Computed values

## Na (111)/Ti5Si3 (10-10), lattice match 3
r2SCAN+rVV10 results
separation work: 1.21 J/m²
shortest interatomic distance across the interface: 2.92 angstrom
Φ(Na) − Φ(Ti5Si3): -0.960 eV

## Fm-3m HfN(100) on Ia-3 Lu2O3(100)
r2SCAN+rVV10 results
remark: this method failed a lab check: work of separation
separation work: 1.50 J/m²

## InAs (110)/BiInO3 (010)
r2SCAN+rVV10 results
separation work: 1.20 J/m²
shortest interatomic distance across the interface: 2.14 angstrom
interface dipole (ID): 0.188 eV

## Ge2Sb2Te5 (0001)/Bi2Se3 (0001)
r2SCAN+rVV10 results
separation work: 0.33 J/m²
shortest interatomic distance across the interface: 3.77 angstrom

## RuB2 (001)/HfH2 (101)
r2SCAN+rVV10 results
separation work: 3.74 J/m²
shortest interatomic distance across the interface: 1.74 angstrom
Φ(RuB2) − Φ(HfH2): -0.23 eV

## P21/m HfTe3(001) on Ccce AuSn4(001)
r2SCAN+rVV10 results
separation work: 0.517 J/m²
shortest interatomic distance across the interface: 3.02 angstrom
Φ(HfTe3) − Φ(AuSn4): 0.656 eV

## P63/mmc V2AlC(0001) on P63/mmc MoTe2(0001)
r2SCAN+rVV10 results
remark: this method failed a lab check: work of separation
separation work: 1.76 J/m²

## SrTiO3 (110)/Sr2Nb2O7 (010)
r2SCAN+rVV10 results
separation work: 1.10 J/m²
shortest interatomic distance across the interface: 2.39 angstrom
interface dipole (ID): 0.100 eV